{"formula": "rhombohedral Co3Ni2", "sg": "R-3m", "xc": "GGA-PBEsol", "E_form [eV atom⁻¹]": 0.00}
{"formula": "AgAuCr2Se4", "sg": "P-6m2", "xc": "r²SCAN", "unsigned on-site spin magnetic moment (Cr, w/ SOC) [μ_B]": 2.89}
{"formula": "rhombohedral Hf2CSn", "sg": "R3m", "case": "(11-20)-oriented surface, t_film = 8.2 Å", "xc": "HSE06", "calculated bandgap [eV]": 0.00}
{"formula": "triclinic CaWON2", "sg": "P1", "xc": "r²SCAN", "bulk modulus B [GPa]": 154}
{"formula": "triclinic KNiPaS4", "sg": "P-1", "xc": "r²SCAN", "volume per atom [Å^3/atom]": 24.5}
{"formula": "FeRh4Si2", "sg": "R-3m", "case": "(11-20) surface", "xc": "r²SCAN", "WF [eV]": 4.77}
{"formula": "rhombohedral Mg2ZnTeO6", "sg": "R3", "xc": "r²SCAN", "1D u_rms(Mg) at 298 K [angstrom]": 0.074, "1D u_rms(Zn) at 298 K [angstrom]": 0.084, "1D u_rms(Te) at 298 K [angstrom]": 0.055, "1D u_rms(O) at 298 K [angstrom]": 0.074}
{"formula": "cubic Mg3Si6P8", "sg": "P4332", "case": "point defect C_P, Wyckoff position 8c at (0.35, 0.35, 0.35), growth conditions giving the defect its lowest formation energy", "xc": "r2SCAN with HSE06 band edges", "energy of formation for net charge +1 with the electron chemical potential at the VBM [eV]": 2.30, "energy of formation for net charge 0 with the electron chemical potential at the VBM [eV]": 2.97, "energy of formation for net charge -1 with the electron chemical potential at the VBM [eV]": 3.65}